crystal; symmetry; theory; result
GaHf6N4; Cmcm; DFT (r2SCAN); "unit cell volume 601.0 Å³; number of atoms in the cell 44"
CdZnTe2; Pna21; r2SCAN+rVV10; "cell volume V 499.0 Å³; number of atoms in the cell 16; volume per atom 31.19 Å³"
NiRhAs; P4/nmm; DFT (PBE); volume of the unit cell (6 atoms) 80.58 Å³
orthorhombic CaN6 (calcium nitride); Fddd; DFT (r2SCAN); "cell volume 737.8 Å³; number of formula units Z 8"
monoclinic ScCu2InO4 (scandium copper indium oxide); C2/m; SevenNet-0+D3(BJ) (machine-learned potential); cell volume V (16 atoms) 213.7 Å³
orthorhombic intermetallic IrRu; Pmmn; DFT (PBEsol); "cell volume 54.75 Å³; number of atoms in the cell 4; volume per atom 13.69 Å³"
FePd3; R-3m; r2SCAN+rVV10; "volume of the unit cell (hexagonal axes) 170.3 Å³; number of formula units Z 3"
triclinic V6CN; P1; DFT (r2SCAN); conventional cell volume (8 atoms) 91.28 Å³